* cobalt(IV) fluoride in C2/c, no. 15: r2SCAN+U volume 11.5 Å³/atom
* Rh4Pt2Al7 in R-3m: r²SCAN volume 14.2 Å³/atom
* GaBAsSb in R3m, no. 160: PBEsol lowest optical phonon at the zone centre (negative if imaginary) 69.98 cm⁻¹
* Zr₁₁NbSbTe₃ in P1, no. 1: r²SCAN computed band gap 0.00 eV
* Bi₄Ti₂SnO₁₂ in R3, no. 146: r²SCAN computed least direct gap 3.19 eV
* cubic Laves phase PuPt₂: PBE largest atomic moment 5.06 μB, magnetisation 1.06 T, size of the spin polarisation at Fermi level 85 %, lead of parallel spins over the best other order 27 meV per magnetic atom
* HfSe2, sheet, two layers, turned 180°, Se over a deeper Se: LDA binding energy of the two layers 0.187 J/m²
* Ca2MnCrO6 in P21/c: r²SCAN volume 10.3 Å³/atom
* MnPtF₆ in R3̄, no. 148, transition: Néel: r2SCAN+U fit to orders, Monte Carlo Néel temperature by the fit to orders 17 K
* Cd₄Zn₃HgSe₈ in Cm, no. 8: PET-MAD-S 1.6 (machine-learned potential) shear modulus (Hill average) 19.13 GPa, Young's modulus (Hill average) 51.11 GPa, highest zone-centre vibration of the computed cell 208.5 cm⁻¹, energy of mixing from CdHgSe2 and CdZnSe2 in the Pmn21 structure 3.716 meV/atom
* 2H-stannic sulfide, (0001)-plane biaxial strain: -1.5%, cell clamped out of plane: LDA (VWN) mean electron effective mass 0.34 m_e
* Rb₂LiYH₆ in Fm3̄m, no. 225: PBE volume 17.0 Å³/atom